{"compound": "Al₂MgSe₄ spinel", "method": "r2SCAN+rVV10", "unit cell volume (56 atoms) [Å³]": 1234}
{"compound": "V2WRe4Al", "space_group": "I4/mmm", "method": "r2SCAN meta-GGA", "unit cell volume [Å³]": 228.2, "number of formula units Z": 2}
{"compound": "rock-salt RbH", "space_group": "Fm-3m", "method": "DFT (PBE)", "conventional cell volume (Z = 4) [Å³]": 221.7}
{"compound": "paramontroseite VO₂", "method": "DFT (PBEsol)", "cell volume V [Å³]": 125.0, "number of atoms in the cell": 12}
{"compound": "AlSbO₄", "space_group": "P2/c", "method": "r2SCAN meta-GGA", "volume of the unit cell (Z = 2) [Å³]": 119.9, "volume per atom [Å³]": 9.990}
{"compound": "TaSi₅C₆", "space_group": "P3m1", "method": "DFT (PBEsol)", "unit cell volume [Å³]": 131.9, "number of formula units Z": 1}
{"compound": "GaBa₂KO₄", "space_group": "Pnma", "method": "r2SCAN meta-GGA", "conventional cell volume (32 atoms) [Å³]": 567.0}
{"compound": "L12 SnNi₃", "method": "AM05", "cell volume V [Å³]": 49.53, "number of atoms in the cell": 4, "volume per atom [Å³]": 12.38}
{"compound": "CoTa₄Si", "space_group": "I422", "method": "r2SCAN meta-GGA", "cell volume [Å³]": 188.4, "number of atoms in the cell": 12}
{"compound": "Be3Bi2P4", "space_group": "P21/m", "method": "r2SCAN+rVV10", "conventional cell volume (72 atoms) [Å³]": 1374}
{"compound": "Pd₈YLa₃Cd₄", "space_group": "R3̄m", "method": "MS-B86bl", "unit cell volume (hexagonal axes) [Å³]": 1036, "number of formula units Z": 3}
{"compound": "In₈AgCr", "space_group": "P4/nmm", "method": "r2SCAN meta-GGA", "volume of the conventional unit cell [Å³]": 1894, "number of formula units Z": 8}
{"compound": "RuOs₃Ti₄Hf₈", "space_group": "I4/mmm", "method": "DFT (PBEsol)", "volume of the conventional unit cell (32 atoms) [Å³]": 573.7}
{"compound": "GaCuPd₄As", "space_group": "P4/mmm", "method": "r2SCAN-L", "conventional cell volume (Z = 1) [Å³]": 107.8, "volume per atom [Å³]": 15.39}
{"compound": "tetragonal rutile SnO₂", "method": "DFT (PBE)", "volume of the conventional unit cell [Å³]": 77.29, "number of formula units Z": 2}
{"compound": "rock-salt LaSb", "space_group": "Fm3̄m", "method": "vdW-DF-cx", "unit-cell volume [Å³]": 272.0, "number of formula units Z": 4}
{"compound": "V₅TiO₈", "space_group": "Cm", "method": "r2SCAN+U", "cell volume (28 atoms) [Å³]": 306.0, "volume per atom [Å³]": 10.93}
{"compound": "C15 Laves phase Pd₂Ba", "method": "RPBE", "cell volume (Z = 8) [Å³]": 556.6}
{"compound": "Sn₂SrTe₃", "space_group": "P3̄m1", "method": "DFT (PBEsol)", "unit cell volume [Å³]": 198.0, "number of atoms in the cell": 6}
{"compound": "WFeF₆", "space_group": "Fm3̄m", "method": "r2SCAN meta-GGA", "unit cell volume [Å³]": 502.7, "number of formula units Z": 4, "volume per atom [Å³]": 15.71}
{"compound": "ZrScLaBaO₆", "space_group": "P2₁/m", "method": "DFT-LDA", "unit cell volume (20 atoms) [Å³]": 269.4}
{"compound": "Ti₄HfC₂N₃", "space_group": "R3m", "method": "r2SCAN meta-GGA", "cell volume V (hexagonal axes, 30 atoms) [Å³]": 307.2}
{"compound": "Bi₂Br₄ICl", "space_group": "Cm", "method": "r2SCAN+rVV10", "conventional cell volume (16 atoms) [Å³]": 578.1}
{"compound": "MnTiO3", "space_group": "R3c", "method": "DFT (PBEsol)", "cell volume V (hexagonal axes) [Å³]": 310.8, "number of atoms in the cell": 30, "volume per atom [Å³]": 10.36}
{"compound": "K₃AsS₄", "space_group": "I4̄3m", "method": "r2SCAN meta-GGA", "unit cell volume (16 atoms) [Å³]": 451.7}
{"compound": "Cs2ScGaS4", "space_group": "C2", "method": "HSE06 hybrid DFT", "unit cell volume (16 atoms) [Å³]": 544.3}
{"compound": "ordered Si₀.₈₇₅Ge₀.₁₂₅", "space_group": "P4̄3m", "method": "r2SCAN meta-GGA", "unit-cell volume (8 atoms) [Å³]": 163.5}
{"compound": "Mg2PSb3", "space_group": "Cmc21", "method": "DFT (PBEsol)", "unit-cell volume (24 atoms) [Å³]": 733.3}
{"compound": "ZnNaAsO₄", "space_group": "I4̄", "method": "r2SCAN meta-GGA", "unit cell volume (14 atoms) [Å³]": 207.9, "volume per atom [Å³]": 14.85}
{"compound": "NaCl-type AlAs", "method": "r2SCAN+D3(BJ)", "volume of the unit cell (8 atoms) [Å³]": 143.7, "volume per atom [Å³]": 17.96}
{"compound": "GaWTaTi", "space_group": "F4̄3m", "method": "DFT-LDA", "unit-cell volume [Å³]": 247.9, "number of formula units Z": 4}
{"compound": "SrBaO₂", "space_group": "Cmmm", "method": "MACE-MPA-0 (machine-learned potential)", "volume of the unit cell [Å³]": 419.0, "number of formula units Z": 4, "volume per atom [Å³]": 26.19}